{"compound": "Pd2TeS", "space_group": "P-4m2, tetragonal", "method": "r2SCAN", "mass density [g/cm^3]": 6.71, "E_hull (compound itself excluded from the hull) [meV atom⁻¹]": 99, "density of states at the Fermi level [per eV per atom]": 0.15}
{"compound": "AuPt", "space_group": "P-6m2", "method": "PBEsol", "remark": "doubtful: the cell is unstable against strain in DFT", "elastic stiffness constant C11 [GPa]": 124.1, "elastic stiffness constant C12 [GPa]": 155.1, "elastic stiffness constant C13 [GPa]": 127.0, "elastic stiffness constant C33 [GPa]": 370.0, "elastic stiffness constant C44 [GPa]": 40.76}
{"compound": "CuScY", "space_group": "P4/nmm, tetragonal", "method": "HSE06", "mean atomic volume [Å³/atom]": 23}
{"compound": "CuMgS2O8", "space_group": "P21/c, monoclinic", "method": "r2SCAN", "shortest S–O bond length [angstrom]": 1.46, "shortest Cu–O bond length [angstrom]": 1.91, "shortest Mg–O bond length [angstrom]": 2.01}
{"compound": "Pt2Ce", "space_group": "Fd-3m, cubic", "method": "SCAN", "formation enthalpy [eV/atom]": -1.2}
{"compound": "C15 Mg2Nd", "method": "r2SCAN", "DOS at the Fermi level [per eV per atom]": 0.94}
{"compound": "Co10V3Ta3", "space_group": "Imm2, orthorhombic", "method": "PBEsol", "mean atomic volume [Å³/atom]": 12}
{"compound": "thorium mononitride (100)/silicon diselenide (010) stack", "method": "r2SCAN+rVV10", "d_min (film–substrate) [angstrom]": 2.95, "interface dipole [eV]": -1.55}
{"compound": "Cr2VTa5", "space_group": "I4/mmm, tetragonal", "method": "HSE06", "mean atomic volume [Å³/atom]": 16}
{"compound": "BaAu4In2", "space_group": "I4/mmm", "method": "r2SCAN", "ρ × λ (worst axis) [×10⁻¹⁶ Ω m²]": 20.6}
{"compound": "ZnCaGe", "space_group": "P-6m2, hexagonal", "method": "HSE06 + SOC", "σ/τ at zero doping and T = 300 K [×10¹⁸ per Ω m s]": 80, "σ/τ at zero doping and T = 600 K [×10¹⁸ per Ω m s]": 81, "σ/τ at zero doping and T = 900 K [×10¹⁸ per Ω m s]": 84}
{"compound": "AmP", "space_group": "Fm-3m, cubic", "method": "r2SCAN", "site-projected magnetic moment of Am [μB]": 5.95, "site-projected magnetic moment of P [μB]": -0.31}
{"compound": "RuY7S5", "space_group": "Cmc21, orthorhombic", "method": "r2SCAN", "Y 4d contribution to N(EF) in states per eV per Y atom": 0.57, "Ru 4d contribution to N(EF) in states per eV per Ru atom": 0.57, "S 3p contribution to N(EF) in states per eV per S atom": 0.066}
{"compound": "AuPdPt2Sr8", "space_group": "P-1, triclinic", "method": "MACE-MPA-0 (machine-learned potential)", "mean atomic volume [Å³/atom]": 41}
{"compound": "Cu4KAsS4", "space_group": "P21, monoclinic", "method": "HSEsol", "unit-cell parameter a [angstrom]": 6.505, "b lattice parameter [angstrom]": 6.365, "lattice parameter c [angstrom]": 9.474, "β angle [°]": 103.26}
{"compound": "langasite NbFe3Ba3Si2O14", "system": "absolute temperature 300 K", "method": "r2SCAN+U", "phononic part of the thermal conductivity [W/(m K)]": 2.0, "isotopically pure lattice thermal conductivity [W/(m K)]": 2.1, "lattice thermal conductivity at a grain size of 100 nm [W/(m K)]": 1.7, "lattice thermal diffusivity [mm²/s]": 0.96, "heat capacity at constant volume (Cv) [MJ/(m³ K)]": 2.13, "Cv-weighted anharmonic phonon linewidth as % of frequency": 3.2}
{"compound": "Ba2ErBiO6", "space_group": "Fm-3m", "system": "on the lattice of Ba2ErSbO6", "method": "r2SCAN", "magnetic moment per atom [μB per atom]": 0.3}
{"compound": "C12H6Te6", "space_group": "C2/c, monoclinic", "method": "r2SCAN+D3(BJ)", "calculated Eg [eV]": 0.9}
{"compound": "CuZr6Si2", "space_group": "P-62m, hexagonal", "method": "r2SCAN", "intrinsic resistivity at 300 K [μΩ-cm]": 89}
{"compound": "Fe3Co4Ge2", "space_group": "P-3m1", "method": "HISS", "DOS within ~0.2 eV of EF [states/eV per atom]": 0.208, "spin polarization around the Fermi energy [%]": -10.42, "largest on-site spin moment [μB]": 3.309}
{"compound": "Pt2Te3", "space_group": "R-3m", "system": "Te 3d core level, reference: NiTe2, in space group 164", "method": "r2SCAN", "binding energy below the Fermi energy [eV]": 573.01, "ΔBE [eV]": 0.39, "initial-state contribution to the core-level shift [eV]": 0.22, "final-state contribution to the CLS [eV]": 0.17}
{"compound": "CdCu2SiTe2S2", "space_group": "Fmm2, orthorhombic", "method": "r2SCAN + SOC", "remark": "The undoped crystal's own electrons and holes change the coefficient by 10 μV/K or more up to 10¹⁸ per cm³ at 600 K and up to 10¹⁹ at 900 K, and the second set's often at heavier doping and lower temperature too. Those values, of which some even have their sign reversed, hang on the gap, and on giving electrons and holes the same relaxation time. r2SCAN usually makes a gap too narrow. HSE06 gives these bands a gap of 1.14 eV", "thermopower S (undoped, a direction, 600 K) [μV/K]": -5, "thermopower S (undoped, a direction, 900 K) [μV/K]": -24, "b-axis Seebeck coefficient αb (undoped, T = 600 K) [μV/K]": -534, "b-axis Seebeck coefficient αb (undoped, T = 900 K) [μV/K]": -380, "intrinsic Seebeck coefficient along the c axis at 600 K [μV/K]": -542, "intrinsic Seebeck coefficient along the c axis at 900 K [μV/K]": -389}
{"compound": "Ag4NaBr5", "space_group": "I4/mmm, tetragonal", "method": "GFN1-xTB (tight binding)", "lowest optical phonon frequency at Γ (imaginary shown as negative) [1/cm]": 16.56}
{"compound": "Ni3CaP2", "space_group": "C2/m, monoclinic", "method": "r2SCAN", "elastic stiffness C46 [GPa]": 7.6}